| Crystal | Symmetry | Theory | Result |
|---|---|---|---|
| KAg2IrCl6 | R-3 | r2SCAN+rVV10 | field gradient Vzz (K) -0.68 ×10²¹ V/m²; field gradient's asymmetry (K) 0.00; quadrupole coupling size (K) 0.986 MHz; highest NQR line (K) 0.493 MHz; field gradient Vzz (Ag) 5.12 ×10²¹ V/m²; field gradient's asymmetry (Ag) 0.00 |
| InCu2Ta2 | I4/mmm | vdW-DF-cx | density of states within about 0.2 eV of the Fermi level 0.942 states/eV per atom |
| Zr2HfCa3N6 | C2/m | DFT-r2SCAN | mean on site force constant (Ca) 156 N/m; mean on site force constant (Hf) 266 N/m; mean on site force constant (Zr) 265 N/m; mean on site force constant (N) 178 N/m |
| hexagonal WS2(0001)/rhombohedral AgScO2(0001) | - | r2SCAN+rVV10 | work of separation 0.971 J/m²; shortest distance across 2.34 Å; interface dipole 0.329 eV |